DFT results

NiRe2O8·4H2O in P-1 was studied in r2SCAN+U+rVV10, where its bulk modulus B0 equals 23 GPa.
monoclinic GaAlO3 was studied in DFT-r2SCAN, where its bulk modulus B0 equals 193 GPa.
PtAgCu2 in R-3m was studied in EAM (force field), where its bulk modulus B0 equals 138 GPa.
Within r2SCAN+D4, Ta4C3S2 in P-3m1 is found to have a bulk modulus B0 of 108 GPa.
Within r2SCAN+U+rVV10, WTeCl9 in P-1 is found to have a bulk modulus B0 of 14 GPa.
Ba3Ag in P4/mmm was studied in DFT-r2SCAN, where its bulk modulus B0 equals 13 GPa.
inverse spinel NiFe2O4 in Imma was studied in rev-vdW-DF2, where its bulk modulus B0 equals 180 GPa. When NiFe2O4 (Fd-3m) is measured, the bulk modulus is 198.2 GPa.
Sc2CuAl9 in P4/mmm was studied in DFT-r2SCAN, where its bulk modulus B0 equals 95 GPa.
Mn8Co16Si7As in Fm-3m was studied in DFT-r2SCAN, where its bulk modulus B0 equals 234 GPa.
Within r2SCAN+rVV10, BeCdGe2As4 in I-42m is found to have a bulk modulus B0 of 70 GPa.
Within DFT-r2SCAN, Fe3Pd4 in C2/m is found to have a bulk modulus B0 of 176 GPa.
CaSrBiAsO6 in R3 was studied in DFT-PBEsol, where its bulk modulus B0 equals 133 GPa.